Formula	Symmetry	Method	Energy of formation [eV/atom]	experiment
MgNbGa₂	No. 123	r²SCAN	-0.21	-
Ni(IO₃)₂	No. 205	r²SCAN+U	-0.59	Ni(IO3)2 (phase not stated): formation enthalpy -489.1 kJ/mol (298 K)
InPS₄	No. 112	r²SCAN+rVV10	-0.43	-
GdScO₃	No. 62	r²SCAN	-3.81	-
Tl₂CdMnCl₆	No. 148	r²SCAN+U+rVV10	-1.37	-
CaPdZnGe	R3m	DFT-LDA	-0.55	-
Ca₂CuIn₃	No. 8	r²SCAN	-0.46	-
TlPb₆NiSbSi₆O₂₁	No. 148	r²SCAN	-2.14	-
Ta5Ga2Si	I4/mcm	r²SCAN	-0.43	-
Ca₄TiO₅	No. 1	r²SCAN+U	-3.12	-
Nb₈Mo₂Co₂Pt₃	No. 6	r²SCAN	-0.29	-
LaCo₂Ru	No. 166	r²SCAN	-0.02	-
Mg₄ZnS₄Te	No. 44	HSE	-1.30	-
Nb₄Se₅STe₂	No. 1	HSE06+D3(BJ)	-0.90	-
Ru₂MnGe	No. 225	revTPSS	-0.35	-
PbCdSn2Se4	C2/m	GGA-PBEsol	-0.47	-